{"compound": "CuAu-ordered InGaP2", "space_group": "P-4m2", "method": "GGA-PBEsol", "unit cell volume (4 atoms) [Å³]": 90.51, "volume per atom [Å³]": 22.63}
{"compound": "Mo2Co3Si", "space_group": "P63/mmc", "method": "GGA-PBE", "cell volume [Å³]": 145.0, "number of atoms in the cell": 12}
{"compound": "MoBaS4", "space_group": "I41/a", "method": "GGA-PBEsol", "volume of the unit cell (24 atoms) [Å³]": 655.5}
{"compound": "Pb3GeSSe3", "space_group": "Cm", "method": "PET-MAD-S 1.6 (machine-learned potential)", "cell volume [Å³]": 441.7, "number of formula units Z": 2}
{"compound": "1T-NbSe2", "space_group": "P-3m1", "method": "optB88-vdW", "cell volume V [Å³]": 67.62, "number of atoms in the cell": 3}
{"compound": "Fe2As", "space_group": "P4/nmm", "method": "LAK", "unit cell volume [Å³]": 89.46, "number of atoms in the cell": 6}
{"compound": "ordered AlP0.5As0.5", "space_group": "P3m1", "method": "DFT-LDA", "unit cell volume [Å³]": 84.78, "number of atoms in the cell": 4}
{"compound": "Sn2La4I3", "space_group": "P-3m1", "method": "vdW-DF-cx", "volume of the conventional unit cell [Å³]": 331.7, "number of atoms in the cell": 9, "volume per atom [Å³]": 36.86}
{"compound": "Ag3Li4RbF12", "space_group": "Im-3", "method": "r2SCAN meta-GGA", "volume of the conventional unit cell (Z = 2) [Å³]": 460.8}
{"compound": "ZrCrAs", "space_group": "Pnma", "method": "r2SCAN+rVV10", "unit-cell volume (Z = 4) [Å³]": 200.1}
{"compound": "D022 NbAl3", "space_group": "I4/mmm", "method": "optB86b-vdW", "unit cell volume [Å³]": 127.0, "number of atoms in the cell": 8}
{"compound": "AlV4Te8", "space_group": "F-43m", "method": "SevenNet-l3i5 (machine-learned potential)", "conventional cell volume [Å³]": 1386, "number of formula units Z": 4}
{"compound": "Hf2ZrTiO8", "space_group": "P-42m", "method": "GGA-PBE", "cell volume [Å³]": 131.3, "number of formula units Z": 1}
{"compound": "AgLiTe2F10", "space_group": "P2/c", "method": "r2SCAN+D4", "unit-cell volume [Å³]": 406.8, "number of formula units Z": 2}
{"compound": "BaSrZr2O6", "space_group": "Amm2", "method": "SevenNet-0 (machine-learned potential)", "unit cell volume (20 atoms) [Å³]": 302.5}
{"compound": "SnAg2BaS2Te2", "space_group": "C2", "method": "r2SCAN meta-GGA", "unit cell volume [Å³]": 481.0, "number of atoms in the cell": 16}
{"compound": "SnRu", "space_group": "Pm-3m", "method": "r2SCAN meta-GGA", "unit-cell volume [Å³]": 33.02, "number of atoms in the cell": 2}
{"compound": "rutile (titanium dioxide)", "method": "DFT-LDA", "unit-cell volume (Z = 2) [Å³]": 60.55, "volume per atom [Å³]": 10.09}
{"compound": "W2Ta", "space_group": "P-3m1", "method": "GGA-PBEsol", "volume of the conventional unit cell (3 atoms) [Å³]": 48.69}
{"compound": "Ga4In3Sb4As3", "space_group": "R3m", "method": "r2SCAN meta-GGA", "volume of the conventional unit cell (hexagonal axes, 42 atoms) [Å³]": 1211}
{"compound": "famatinite-type Cu3SbSe4", "method": "PET-OMAD-S (machine-learned potential)", "cell volume [Å³]": 353.9, "number of atoms in the cell": 16, "volume per atom [Å³]": 22.12}
{"compound": "silver(II) fluoride", "space_group": "Fm-3m", "method": "PBE+D3(BJ)", "unit cell volume [Å³]": 158.5, "number of formula units Z": 4, "volume per atom [Å³]": 13.20}
{"compound": "Ti2V3Cu", "space_group": "R-3m", "method": "HSE06 hybrid DFT", "unit-cell volume (hexagonal axes) [Å³]": 255.5, "number of atoms in the cell": 18}
{"compound": "Zn2InSb2", "space_group": "I4/mmm", "method": "PET-OMAD-S (machine-learned potential)", "unit-cell volume [Å³]": 237.0, "number of formula units Z": 2, "volume per atom [Å³]": 23.70}